{"compound": "V3Mn5Si16", "space_group": "P21/m, #11", "method": "r2SCAN meta-GGA", "compression modulus [GPa]": 199}
{"compound": "Ca3Bi2O", "space_group": "Cmcm, #63", "system": "(021) facet, top layer Bi, then Ca", "method": "r2SCAN+rVV10", "Δz of surface Bi (positive away from the slab center) [Å]": -0.03}
{"compound": "Mg2Ag6Sn", "space_group": "C2/m", "method": "r2SCAN meta-GGA", "calculated electronic band gap Eg with SOC included [eV]": 0.00}
{"compound": "InGe3SbTe5", "space_group": "R3m", "method": "r2SCAN+rVV10", "V/N [Å³/atom]": 28.6}
{"compound": "AgSn4(PO4)6", "space_group": "P-1", "method": "r2SCAN meta-GGA", "elastic stiffness C44 [GPa]": 58.0, "elastic stiffness C55 [GPa]": 27.2, "elastic stiffness C66 [GPa]": 46.7, "elastic stiffness C14 [GPa]": 18.6, "elastic stiffness C15 [GPa]": -4.2, "elastic stiffness C16 [GPa]": -1.9}
{"compound": "Tl2AlCr2Te6", "space_group": "C2/m, #12", "method": "r2SCAN+rVV10", "per-atom electron population of the occupied Te(5s) states": 1.7, "occupied Te 5s band center relative to the Fermi level [eV]": -10.96, "per-atom electron population of the occupied Te(5p) states": 4.4, "occupied Te 5p band center relative to the Fermi level [eV]": -2.42}
{"compound": "Tl2CS3", "space_group": "C2/c, #15", "method": "r2SCAN + spin-orbit coupling", "thermopower of the undoped material at 900 K assuming DOS-proportional scattering [μV/K]": -663}
{"compound": "Ba3InAlGe2", "space_group": "Imm2, #44", "method": "r2SCAN meta-GGA", "elastic stiffness C11 [GPa]": 83.4, "elastic stiffness C12 [GPa]": 14.9, "elastic stiffness C13 [GPa]": 18.0, "elastic stiffness C22 [GPa]": 61.9, "elastic stiffness C23 [GPa]": 22.1, "elastic stiffness C33 [GPa]": 64.4}
{"compound": "MgSnF6", "space_group": "P312, #149", "method": "r2SCAN meta-GGA", "energy above the convex hull [meV per atom]": 17, "cohesive energy [eV per atom]": 4.44, "density [g/cm^3]": 4.29, "formation energy with SOC [eV per atom]": -3.151}
{"compound": "Sr2Rh3AgBi4", "space_group": "P-4m2, #115", "method": "r2SCAN+rVV10", "λ_dip (reflectance) [nm]": 450, "reflectance at the local minimum of the reflection spectrum [%]": 28}
{"compound": "Ti4Cr2Si5", "space_group": "Ibam, #72", "method": "r2SCAN meta-GGA", "E_form [eV per atom]": -0.63}
{"compound": "CsCmW2O8", "space_group": "C2/c, #15", "method": "r2SCAN meta-GGA", "E_form [eV per atom]": -2.70}